Simulation summary

crystal  space group  case  method  remark  formation energy [eV]
YbCu2  P63/mmc, no. 194  neutral antisite Cu on the Yb sublattice, in the ytterbium-rich limit, using a cell of 36 atoms  GGA-PBEsol  -  1.2
Sr2IrZn  R3m  neutral Sr interstitial, 28-atom cell, from the pure elements  DFT-LDA  doubtful: it includes the strain energy of another functional's geometry  1.2